Calculated properties

monoclinic K2EuGeSe5 (space group P2_1/c) / r2SCAN+rVV10 / magnetisation: 0.32 T
PbSnO3/KTaO3 interface, (001) orientation, at the in-plane lattice constant of KNb0.5Sb0.5O3 / a dielectric-dependent hybrid + spin-orbit coupling (remark: this method failed a lab check: barrier for electrons) / electron barrier from the first layer into the second: -0.0250 eV
monoclinic AgCuZrSe3 (space group P2_1/m) / DFT (r2SCAN) / mean Bader basin volume (Ag): 20.9 Å³ / mean Bader basin volume (Cu): 13.4 Å³ / mean Bader basin volume (Zr): 13.4 Å³ / mean Bader basin volume (Se): 27.8 Å³
FeOF (space group P41212) / r2SCAN+U / electron mass (in the ab plane): 26 m_e / electron mass (along c): 1.6 m_e
Rb2CeBr2Cl4 (space group I4/mmm) / r2SCAN+rVV10 / nearest neighbours (Ce–Cl): 2.61 Å / nearest neighbours (Ce–Br): 2.77 Å / nearest neighbours (Rb–Br): 3.68 Å
rhombohedral Ni3S2(10-11)/cubic LaPd3(100) interface, lattice match 4 / r2SCAN+rVV10 / work of separation: 2.21 J/m² / shortest distance across: 2.29 Å / contact potential: -0.123 eV
tetragonal Ga3B4P7 (space group I-4m2), pressure: 6 GPa / hybrid DFT (HSE06) / lowest optical phonon at the zone centre (negative if imaginary): 85.67 cm⁻¹
hexagonal HfS2 (space group P6_3/mmc) / r2SCAN+rVV10 / percent change of axes for 1 percent of volume (a): 0.11 / percent change of axes for 1 percent of volume (c): 0.79
triclinic Er2CuGe4O12 (space group P-1) / hybrid DFT (HSE06) (remark: 4f levels left out) / computed band gap: 4.44 eV
cubic ordered VW0.5Mo0.5 (space group Fm-3m), pressure: 1.5 GPa / DFT (LDA) / lowest optical phonon at the zone centre (negative if imaginary): 200.2 cm⁻¹
tetragonal VNi14Pt (space group P4/mmm) / DFT (r2SCAN) / site moments (V): -1.22 μB / site moments (Pt): 0.25 μB
LaxY1−xScO3 (x = 0.5)/LaAlxSc1−xO3 (x = 0.5) interface, (001) orientation, at the in-plane lattice constant of La0.5Y0.5ScO3 / a dielectric-dependent hybrid + spin-orbit coupling / hole barrier from the first layer into the second: -0.024 eV / computed first layer's gap: 6.313 eV / computed second layer's gap: 6.240 eV
cubic Hf3ON3 (space group Pm-3m) / DFT (r2SCAN) / net moment: 0.00 μB per atom
monoclinic Ba3AuO (space group C2/m) / r2SCAN+rVV10 / plasma frequency: 1.93 eV / rms Fermi velocity: 2.65 ×10⁵ m/s / resistivity times mean free path: 40.6 ×10⁻¹⁶ Ω m² / lowest plasma frequency: 1.57 eV / highest plasma frequency: 2.12 eV / resistivity times mean free path along best axis: 34.0 ×10⁻¹⁶ Ω m²
KCo4(PO4)3 (space group Pnnm) / r2SCAN+U / field gradient Vzz (K): 2.51 ×10²¹ V/m² / field gradient's asymmetry (K): 0.66 / quadrupole coupling size (K): 3.65 MHz / highest NQR line (K): 1.95 MHz
LaEuPo2 (space group P4/mmm), +2.25% shear strain between [001] and [100] / TM / net moment: 1.76 μB per atom
La2FeN2 (space group I4/mmm) / DFT (r2SCAN) / bulk modulus: 113 GPa
rhombohedral Sc4ZrN4 (space group R-3m) / DFT (r2SCAN) / volume: 13.1 Å³ per atom
Cr2Zn (space group I4/mmm), on the lattice of Cr2Al / hybrid DFT (HSE06) / computed band gap: 0.00 eV
monoclinic C13H16N4O5 (space group Cc) / r2SCAN+rVV10 shifted to the HSE06 gap / refractive index at 589 nm (at 22° from a): 1.60 / refractive index at 589 nm (along b): 1.86 / refractive index at 589 nm (at 40° from c): 1.96
trigonal Mg2MnF6 (space group P-31m), T/K = 300 / r2SCAN+U / cubic forces at classical thermal displacements percent of harmonic: 19 / four phonon percent of heat carrying phonons scattering: 7 / tunnelling percent of conductivity: 5
amorphous Ge44Se36S20 / r2SCAN with HSE06's shift (remark: a learned potential made the glass) / refractive index at 1550 nm: 2.871
monoclinic Ti5Rh6In (space group P2/m) / DFT (r2SCAN) / elastic constant (C46): 12.9 GPa
monoclinic LiCuPaS3 (space group P2_1/m) / r2SCAN shifted to the HSE06 gap / computed onset above band gap: 0.02 eV / onset of direct absorption at 10 per μm: 0.85 eV / direct absorption at 589 nm: 4.4 per μm / efficiency of an ideal solar cell 0.5 μm thick by direct absorption: 25.3 %